Simulation summary

DFT-r2SCAN predicts that 8H-carborundum (P63mc) has a lattice constant a of 3.078 angstrom, a unit-cell parameter c of 20.13 angstrom, a volumetric mass density of 3.224 g/cm^3, an average nearest-neighbor distance of 1.885 angstrom, a shortest Si nearest-neighbour distance of 1.884 angstrom and a longest Si–neighbour distance in the first coordination sphere of 1.893 angstrom. Experiment gives it a = 3.079, c = 20.147 Å (8H1 (ccch stacking)). Experiment gives SiC (moissanite (hexagonal), P63mc) a density of 3.2 g/cm³.

r²SCAN+rVV10 predicts that C10H22O4SeSn2 (P-1) has an electric field gradient (EFG) Vzz at selenium nuclei of -64.7 ×10²¹ V/m² and a selenium electric field gradient (EFG) asymmetry parameter of 0.46.

DFT-HSE06 gives the S(O)–O(i) center in monoclinic hafnium(IV) oxide (P21/c) (remark: S_O–O_i(+4) has rearranged away from the named sites; S_O–O_i(+2) has rearranged away from the named sites) a (4+/2+) CTL above the VBM of 1.39 eV and a (4+/2+) CTL below the CBM of 4.30 eV.

r²SCAN+rVV10 gives SnTe2 (Pbca) a real permittivity ε′ at 633 nm of 11 and an imaginary part of the dielectric constant at a wavelength of 633 nm of 13.

DFT-r2SCAN predicts that tin-119 Mössbauer spectra of Sn4CuY2 (Amm2) has an average Mössbauer isomer shift (IS) referenced to CaSnO3 or SnO2 of 2.00 mm/s.

DFT-r2SCAN predicts that the (211) surface of Mn8Ge (I4/mmm) has a surface energy per unit area of 1.72 J m⁻².

DFT-r2SCAN predicts that Ni2MgCe2 (P4/mbm) has an atomic volume of 20.4 Å³ per atom.

r²SCAN+SOC gives electrons in Ba3In2O5Se (P4/mmm) (remark: The undoped crystal's own electrons and holes change the coefficient by 10 μV/K or more up to 10¹⁸ per cm³ at 900 K, and the second set's often at heavier doping and lower temperature too. Those values hang on the gap, and on giving electrons and holes the same relaxation time. r2SCAN usually makes a gap too narrow. HSE06 gives these bands a gap of 1.31 eV) a Seebeck coefficient α for a doping density of 1e+18/cm³ at 900 K of -414 uV/K, a Seebeck coefficient α for a doping density of 1e+19/cm³ at 900 K of -255 uV/K and a Seebeck coefficient α for a doping density of 1e+20/cm³ at 900 K of -98 uV/K.

DFT-r2SCAN predicts that ZrSrN2 (I41/amd) has an effective mass of holes in the a–b plane of 1.2 m₀ and a hole eff. mass (c direction) of 0.53 m₀.

HSE06+SOC predicts that electron carriers in SrGe3S4 (Pm) has a Seebeck coefficient α for a doping density of 1e+18/cm³ at 900 K of -527 uV/K, a Seebeck coefficient α for a doping density of 1e+19/cm³ at 900 K of -331 uV/K and a Seebeck coefficient α for a doping density of 1e+20/cm³ at 900 K of -140 uV/K.

DFT-r2SCAN predicts that Ga2Pt3Rh (Pmc21) has an imaginary part of the interband dielectric function at 3 eV of 13 and an imaginary part of the interband dielectric function at 5 eV of 7.6.

DFT-r2SCAN predicts that ZnNi4 (I4/m) has a NN Ni–Ni separation of 2.45 angstrom and a nearest-neighbour bond length d(Ni–Zn) of 2.48 angstrom.

PET-MAD-S 1.6 (machine-learned potential) predicts that TiTaN (P-3m1) has a compression modulus of 195 GPa.

DFT-r2SCAN predicts that Hf4NiCuP2 (Pm) has a real permittivity ε′ at 633 nm of 3.6 and an imaginary part of the dielectric constant at a wavelength of 633 nm of 13.

r²SCAN+rVV10 gives Au3PdAg12Te6Cl2 (R32) a volumetric mass density of 8.76 g/cm^3, a cohesion energy of 3.08 eV atom⁻¹ and a DOS(EF) of 0.146 per eV per atom.

DFT-r2SCAN predicts that InZnY (P63mc) has a perceptual lightness L* of 77, a CIELAB a* of 3, a CIE 1976 b* coordinate of 5 and a CIELAB chroma of 6.